Sc12Ni6Ge in #204
functional: r²SCAN
inverse volume compressibility: 82.4 GPa

ZnBeSe2 in #122
functional: r²SCAN
inverse volume compressibility: 72.2 GPa